At the DFT-r2SCAN level, Ti2Nb (space group I4/mmm, No. 139) shows a magnetic moment per formula unit of 0.00 μB.

According to r2SCAN+rVV10, U2AlC2 (space group I4/mmm, No. 139) has a magnetic moment per formula unit of 0.00 μB.

At the DFT-r2SCAN level, ZrMoO4 (space group P-1, No. 2) shows a magnetic moment per formula unit of 0.00 μB.

According to r2SCAN+U, LiTlMnF6 (space group P312, No. 149) has a magnetic moment per formula unit of 0.00 μB.

At the DFT-r2SCAN level, Gd8Lu7RhO24 (space group P-1) (remark: the magnetic order is undecided) shows a magnetic moment per formula unit of 0.00 μB.

At the DFT-r2SCAN level, SnGe3O8 (space group Immm) shows a magnetic moment per formula unit of 0.00 μB.

At the r2SCAN+rVV10 level, gadolinium fluorosulfide (GdSF) (space group P4/nmm, No. 129) shows a magnetic moment per formula unit of 7.00 μB.

According to r2SCAN+rVV10, Sn2SbTe2 (space group R-3m, No. 166) has a magnetic moment per formula unit of 0.00 μB.

At the r2SCAN+rVV10 level, CsCuUS3 (space group Cmcm, No. 63) shows a magnetic moment per formula unit of 2.00 μB.

At the DFT-r2SCAN level, Ti2SnO6 (space group C2/m, No. 12) shows a magnetic moment per formula unit of 0.00 μB.

At the DFT-PBEsol level, Ca2MgTl3 (space group P-3m1, No. 164) shows a magnetic moment per formula unit of 0.00 μB.

According to DFT-r2SCAN, CrPt5 (space group Pm, No. 6) has a magnetic moment per formula unit of 0.00 μB.

According to r2SCAN+U, ZrTi2O5 (space group Cmcm, No. 63) has a magnetic moment per formula unit of 0.00 μB.

According to DFT-r2SCAN, IrCu3H6 (space group P-31c, No. 163) has a magnetic moment per formula unit of 0.00 μB.

At the DFT-r2SCAN level, CaMgCo4 (space group F-43m, No. 216) (remark: another spin order may be lower) shows a magnetic moment per formula unit of 5.94 μB.

At the DFT-PBE level, hcp FeH (space group P63/mmc) shows a magnetic moment per formula unit of 1.95 μB.

According to r2SCAN+rVV10, BiInNbTe5 (space group P1, No. 1) (remark: the magnetic order is undecided) has a magnetic moment per formula unit of 0.92 μB.

At the r2SCAN+U level, lithium vanadium pyrophosphate (LiVP2O7) (space group P2_1, No. 4) shows a magnetic moment per formula unit of 2.00 μB.

According to DFT-r2SCAN, VReSi4 (space group Cmmm, No. 65) has a magnetic moment per formula unit of 0.00 μB.

At the DFT-r2SCAN level, La2CeO5 (space group Pbam, No. 55) shows a magnetic moment per formula unit of 0.00 μB.

According to DFT-r2SCAN, Sc3GaGe (space group Cmmm, No. 65) has a magnetic moment per formula unit of 0.00 μB.

According to DFT-r2SCAN, Sr6HgRe12O48 (space group P-3, No. 147) has a magnetic moment per formula unit of 0.00 μB.

According to DFT-r2SCAN, CeFeSi-type GdTiGe has a magnetic moment per formula unit of 0.00 μB.

According to DFT-r2SCAN, SrAlSn (space group P-3m1, No. 164) has a magnetic moment per formula unit of 0.00 μB.